DFT results

orthorhombic perovskite SrHfO3 [Pnma], oxygen-site fluorine (FO), Wyckoff 4c, x = 0.48, y = 0.25, z = 0.57, in the chemical potential limit that most favors the defect
functional: r2SCAN with HSE06 band edges
remark: further charges may be stable
defect formation energy at the valence band maximum (q = +1): -4.04 eV
defect formation energy at the valence band maximum (q = -1): 7.71 eV

Be2TeSe [P-4m2], (100) surface, top layer BeTe, then BeSe, from the bulk band edges
functional: r2SCAN
surface ionization potential (IP): 5.72 eV